crystal, space group, system, functional, Sommerfeld coefficient γ [mJ/(mol K²)]
YNiIn₅, "P4/mmm, tetragonal", -, PBEsol+DMFT, 9.226
CoNi₄Cu₂, "C2/m, monoclinic", -, PBEsol+DMFT, 118.02
Ni₇Cu₂(101̄0) slab, "P6̄2m, hexagonal", 5.9 Å thin film, PBEsol+DMFT, 236.16
Fe₄ZnGa₃, "R3̄m, rhombohedral", "-2.4% uniaxial deformation along [11̄00], cell otherwise fixed", PBEsol+DMFT, 71.240
Ti8W, I4/mmm, -, PBEsol+DMFT, 50.895
PtCo₃B₂, "Fmm2, orthorhombic", lattice fixed to that of NiCo₃B₂, PBEsol+DMFT, 30.858
Ta₂Ru, "P3̄m1, trigonal", -, PBEsol+DMFT, 2.928
RuNi, "Pmmn, orthorhombic", -, PBEsol+DMFT, 6.734